Simulation summary

Within r²SCAN, YMg3N3 in P63/mmc is found to have a total magnetic moment per atom of 0.0 μ_B/atom.

KTl<sub>3</sub>In<sub>2</sub>Br<sub>6</sub> in C2/m was studied in r2SCAN+rVV10, where its ΔE<sub>hull</sub> equals 42 meV per atom, its E<sub>coh</sub> equals 2.86 eV atom⁻¹, its ρ<sub>calc</sub> equals 5.30 g/cm^3 and its E<sub>form</sub> (SOC) equals -0.966 eV atom⁻¹.

Within r2SCAN+rVV10, amorphous C38H24B20N18 at 3.118 g/cm³ (remark: a learned potential made the glass) is found to have a modulus of elasticity in tension of 610 GPa, a mean coordination number of 3.86, an average bond length d<sub>avg</sub> of 1.510 Å, an E<sub>form</sub> of 0.163 eV atom⁻¹ and a pressure (p) of 50 GPa.

La2Y9Sc in P4/mmm was studied in r²SCAN, where its shear modulus G equals 24.4 GPa, its modulus of elasticity in tension equals 60.1 GPa, its Poisson ratio equals 0.23, its ρ<sub>calc</sub> equals 4.62 g/cm^3, its bulk modulus B equals 37.4 GPa and its universal elastic anisotropy index equals 1.3.

TiNb10 in C2/m was studied in r²SCAN, where its shear modulus G equals 24.8 GPa, its modulus of elasticity in tension equals 70.9 GPa, its Poisson ratio equals 0.43, its ρ<sub>calc</sub> equals 8.22 g/cm^3, its bulk modulus B equals 168 GPa and its universal elastic anisotropy index equals 2.8.

Within r²SCAN, InGa<sub>3</sub>VSb<sub>5</sub> in R3m is found to have a volume per atom of 30 Å³ per atom.

Within r²SCAN, SrMnIrGe<sub>2</sub> in I-4m2 is found to have an elastic stiffness C11 of 160 GPa, an elastic stiffness C12 of 42.3 GPa, an elastic stiffness C13 of 54.1 GPa, an elastic stiffness C33 of 113 GPa, an elastic stiffness C44 of 64.4 GPa and an elastic stiffness C66 of 54.4 GPa.

Within r²SCAN, Mg<sub>3</sub>Pd<sub>4</sub>Al<sub>2</sub> in P-3m1 is found to have a V<sub>zz</sub>(Al) of 0.74 ×10²¹ V/m², a η of the EFG at Al of 0.00, an Al quadrupolar coupling constant C<sub>Q</sub> (absolute value) of 2.64 MHz and a highest NQR transition frequency for Al of 0.791 MHz.

Within r2SCAN shifted to the HSE06 gap + spin-orbit coupling, Na<sub>2</sub>BiAtO<sub>6</sub> in P2<sub>1</sub>/c is found to have a refractive index at 589 nm in a direction 4° from the a axis of 2.79, a refractive index at 589 nm approximately along c* of 2.97 and a refractive index at 589 nm for light polarized along b of 3.24.

GaSb(110) on top of NaAlF<sub>4</sub>(010) was studied in r2SCAN+rVV10 with HSE06 band edges, where its E<sub>v</sub>(GaSb) - E<sub>v</sub>(NaAlF<sub>4</sub>) equals 5.10 eV and its E<sub>c</sub>(GaSb) - E<sub>c</sub>(NaAlF<sub>4</sub>) equals -3.58 eV.

KNdS<sub>2</sub>(0001)/V<sub>2</sub>O<sub>5</sub>(001) was studied in r2SCAN+rVV10, where its work of separation W<sub>sep</sub> equals 0.60 J m-2, its shortest film–substrate distance equals 2.59 Å and its potential step due to the interface dipole equals -4.92 eV.

SrMo(PO<sub>4</sub>)<sub>2</sub> in P-1 was studied in r2SCAN+U, where its θ<sub>CW</sub> equals -25 K.

Ga7AsSb6 in R3m (on the lattice of In7AsSb6) was studied in r²SCAN, where its mean nearest-neighbor separation equals 2.784 Å and its average nearest-neighbor distance at the 4-coordinate Ga site equals 2.813 Å.

TcRu<sub>3</sub> in P-6m2 was studied in isotropic Eliashberg theory in r2SCAN, where its T<sub>c</sub> obtained from the isotropic Eliashberg equations with the r²SCAN functional equals 3.2 K.

Within r2SCAN+rVV10 shifted to the HSE06 gap, Cs4Re6(CN)4S9 in P-1 is found to have a calculated onset–gap separation (E<sub>onset</sub> − E<sub>gap</sub>) of 0.12 eV, an absorption threshold for vertical transitions at α = 10 μm⁻¹ of 2.38 eV, an α<sub>direct</sub> at λ = 589 nm of 0.00 per μm and a maximum theoretical PV efficiency for a 0.5-micrometer-thick absorber (direct absorption only) of 15.4 %.

Within r²SCAN, HfCoZn in Cmcm (+1.5% strain along [100], no Poisson relaxation) (remark: without LO-TO splitting) is found to have a highest optical phonon frequency at Γ of 258 cm^-1.

hexagonal Ga2S3 in P61 was studied in HSE, where its calculated electronic band gap equals 2.9 eV. Experiment gives Ga2S3 (Cc) a band gap of 2.8 eV.

Within r2SCAN with HSE06 band edges, a vacancy on the P sublattice (VP) in BeSnAsP in I2<sub>1</sub>2<sub>1</sub>2<sub>1</sub> is found to have a zero-phonon line energy E<sub>ZPL</sub> for capture of a hole by the defect with charge -1 of 0.85 eV, a Franck-Condon shift d<sub>FC</sub> for capture of a hole by a center of charge -1 of 0.20 eV, an average phonon energy ⟨ħω⟩ for hole trapping at a defect of charge -1 of 23 meV, a lower limit of the Huang-Rhys parameter for hole capture at q = -1 of 8.8, a classical barrier for nonradiative hole capture in charge state -1 of 0.52 eV and an E<sub>em</sub> (radiative h⁺ capture, initial charge -1) of 0.65 eV.

Within r2SCAN+rVV10, K<sub>5</sub>(O<sub>2</sub>)Br<sub>3</sub> in Pcca is found to have a shear modulus G of 9 GPa and a modulus of elasticity in tension of 24 GPa.

Within r²SCAN, Sc<sub>2</sub>Co<sub>3</sub>Si<sub>5</sub> in C2/c is found to have a DOS at the Fermi level of 0.28 per eV per atom.

Within r2SCAN, of the electrons alone, at long wavelengths, Sc<sub>4</sub>TiO<sub>8</sub> in Amm2 is found to have a double refraction of 0.010 and a refractive index n of 2.046.

CrGa4 in Im-3m was studied in PBEsol+DMFT at 600 K with a fixed double counting, paramagnetic, where its energy gap from paramagnetic DMFT equals 0.0 eV, its ratio of the DMFT effective mass to the band mass equals 1.24, its Sommerfeld coefficient γ per formula unit from DMFT equals 1.4 mJ/(mol K²), its max. local √⟨m_z²⟩ (DMFT) equals 1.94 μ_B and its largest screened local moment along one axis from paramagnetic DMFT equals 0.10 μ_B.

Pt2Mo-type VNi<sub>2</sub> was studied in r²SCAN, where its volume-normalized absorption cross section of a small nanosphere in water (400–700 nm) equals 8.0 μm²/μm³ and its volume-normalized absorption cross section of a small nanosphere in water (700–1350 nm) equals 3.5 μm²/μm³.

Within r2SCAN shifted to the HSE06 gap, Sr(BH<sub>4</sub>)<sub>2</sub> in Pbcn is found to have a n<sub>∞</sub> of 1.61, a high-frequency dielectric constant ε<sub>∞</sub> of 2.59, a refractive index n (λ = 589 nm) of 1.63, a double refraction at long wavelengths of 0.023, a birefringence at a wavelength of 589 nm of 0.025 and a V<sub>d</sub> of 46.